First-principles data

Within r2SCAN, the 121Sb Mössbauer parameters of ZnSb2O(PO4)2 [P2_12_12_1] is found to have a mean isomer shift against InSb of -4.97 mm/s.
Within r²SCAN+rVV10, the 121Sb Mössbauer parameters of SrPdSb3 [Pbcm] is found to have a mean isomer shift against InSb of -1.12 mm/s.